We ran DFT-PBEsol on AgNaC₂ [No. 123] and found that its unit cell volume (Z = 1) is 72.77 Å³.

When Pb3Bi(PO4)3 [Cc] is calculated with DFT-PBE, the unit cell volume (76 atoms) is 1185 Å³.

We ran DFT-r2SCAN on ScCuO₂ [No. 166] and found that its unit cell volume (hexagonal axes) is 129.1 Å³ and its number of atoms in the cell is 12.

We ran DFT-r2SCAN on Ti6O2N [P-31m] and found that its unit cell volume (9 atoms) is 108.9 Å³.

We ran DFT-PBEsol on CuSiAsSe [R3m] and found that its unit cell volume (hexagonal axes) is 244.7 Å³ and its number of atoms in the cell is 12.

We ran DFT (LDA) on rock-salt CaS [Fm-3m] and found that its unit cell volume (Z = 4) is 173.9 Å³.

We ran r²SCAN+rVV10 on HgCsBr₃ [No. 221] and found that its unit cell volume (Z = 1) is 171.0 Å³.

When perovskite TaKO₃ is calculated with DFT-r2SCAN, the unit cell volume is 63.60 Å³, the number of formula units Z is 1 and the volume per atom is 12.72 Å³.

We ran DFT-PBE on K3NaCr2O8 [P-3m1] and found that its unit cell volume is 233.8 Å³, its number of formula units Z is 1 and its volume per atom is 16.70 Å³.

When CdBeTe2 [Pna21] is calculated with DFT-r2SCAN, the unit cell volume (Z = 4) is 451.2 Å³ and the volume per atom is 28.20 Å³.

We ran r²SCAN+rVV10 on Re₂BeO₈ [No. 164] and found that its unit cell volume (11 atoms) is 149.2 Å³.

When V₁₂La₁₁O₃₆ [No. 1] is calculated with DFT-r2SCAN, the unit cell volume (Z = 1) is 707.4 Å³.

We ran DFT-PBEsol on Al₃GaP₃As [No. 160] and found that its unit cell volume (hexagonal axes) is 502.8 Å³ and its number of formula units Z is 3.

When GaInNSb [No. 25] is calculated with DFT-PBEsol, the unit cell volume is 83.05 Å³ and the number of atoms in the cell is 4.

When CuAg₂ [No. 139] is calculated with DFT-r2SCAN, the unit cell volume is 92.19 Å³ and the number of atoms in the cell is 6.

When SrGeTeO₆ [No. 149] is calculated with DFT-PBEsol, the unit cell volume (Z = 1) is 121.5 Å³.

We ran PET-OMAD-S (machine-learned potential) on AgBS₂ [No. 122] and found that its unit cell volume is 250.8 Å³ and its number of atoms in the cell is 16.

When AlGaN₂ [No. 156] is calculated with revTPSS, the unit cell volume is 88.19 Å³ and the number of formula units Z is 2.

We ran DFT-r2SCAN on CuAg₄F₇ [No. 12] and found that its unit cell volume is 320.6 Å³ and its number of formula units Z is 2.

We ran PET-OMat-S (machine-learned potential) on YAgMgCa [No. 216] and found that its unit cell volume (16 atoms) is 422.2 Å³.

We ran DFT-r2SCAN on Ni₄ScAs₂ [No. 136] and found that its unit cell volume (14 atoms) is 184.0 Å³.

We ran DFT-r2SCAN on CaC [No. 63] and found that its unit cell volume (24 atoms) is 540.0 Å³ and its volume per atom is 22.50 Å³.

We ran non-SCC DFTB (tight binding) on Si₂C [No. 119] and found that its unit cell volume (Z = 4) is 185.2 Å³.

When SnAlNaP₂ [No. 62] is calculated with r²SCAN+rVV10, the unit cell volume is 466.2 Å³ and the number of formula units Z is 4.

We ran DFT-r2SCAN on Zn₃CdGe₂Pb₂As₈ [No. 5] and found that its unit cell volume (32 atoms) is 807.9 Å³ and its volume per atom is 25.25 Å³.

We ran vdW-DF on In₂Li₂Rb₃CsCl₁₂ [No. 160] and found that its unit cell volume (hexagonal axes) is 1769 Å³ and its number of formula units Z is 3.

We ran r²SCAN+rVV10 on PdBaO₃ [No. 186] and found that its unit cell volume (Z = 2) is 147.6 Å³ and its volume per atom is 14.76 Å³.

When IrScSb [No. 216] is calculated with DFT-r2SCAN, the unit cell volume is 251.2 Å³, the number of atoms in the cell is 12 and the volume per atom is 20.93 Å³.

We ran PET-OMat-S (machine-learned potential) on Ag2ZnVTe4 [I-4] and found that its unit cell volume (16 atoms) is 492.5 Å³.

We ran DFT-r2SCAN on Cu₂PbO₂ [No. 15] and found that its unit cell volume is 300.8 Å³ and its number of formula units Z is 4.

We ran HSE12+SOC on YSi2 [C2/m] and found that its unit cell volume is 259.8 Å³ and its number of formula units Z is 4.

When AlCoLa₂O₆ [No. 225] is calculated with r²SCAN+U, the unit cell volume is 434.4 Å³ and the number of formula units Z is 4.